Simulation summary

With r2SCAN+rVV10, we obtain for Al₂CdBr₆Cl₂ (space group P3̄, no. 147) a unit cell volume (11 atoms) of 349.6 Å³.

With DFT-PBEsol, we obtain for LiH (space group Fm3̄m, no. 225) a cell volume V (Z = 4) of 62.72 Å³.

Calculations on VTl₂Br₂Cl₄ (space group Fmmm, no. 69) with r2SCAN+rVV10 yield a unit cell volume of 950.0 Å³, a number of atoms in the cell of 36 and a volume per atom of 26.39 Å³.

Calculations on BaCuVF6 (space group P-31c) with PBE+U yield a cell volume of 302.0 Å³ and a number of atoms in the cell of 18.

With DFT (r2SCAN), we obtain for TlPtCs (space group Pnma, no. 62) a unit cell volume of 360.8 Å³ and a number of atoms in the cell of 12.

With PBE+D3, we obtain for LiOH (space group P4/nmm, no. 129) a volume of the conventional unit cell of 50.61 Å³, a number of atoms in the cell of 6 and a volume per atom of 8.435 Å³.

With DFT (r2SCAN), we obtain for TaRbTeO₆ (space group Imma, no. 74) a volume of the unit cell of 544.0 Å³, a number of atoms in the cell of 36 and a volume per atom of 15.11 Å³.

With HSE12+SOC, we obtain for LaScZn4 (space group P6/mmm) a volume of the unit cell of 124.6 Å³ and a number of formula units Z of 1.

Calculations on PtRu (space group P6̄m2, no. 187) with PET-OMat-S (machine-learned potential) yield a cell volume V of 29.40 Å³ and a number of atoms in the cell of 2.

With DFT-PBEsol, we obtain for MgSiO3 (space group Cm) (remark: doubtful) a conventional cell volume (Z = 4) of 198.1 Å³ and a volume per atom of 9.905 Å³.

Calculations on Hg₃Mg₃Se₅Te (space group P3m1, no. 156) with MACE-MPA-0 (machine-learned potential) yield a unit cell volume (Z = 1) of 361.0 Å³.

With PET-OMAD-S+D3(BJ) (machine-learned potential), we obtain for Sb₂Te₃ (space group R3̄m, no. 166) a volume of the unit cell (hexagonal axes) of 444.3 Å³ and a number of atoms in the cell of 15.